compound	symmetry	theory	electron effective mass m* [m0]
C₇H₁₃ClN₂O₅	P2₁/c, no. 14	LDA	3.63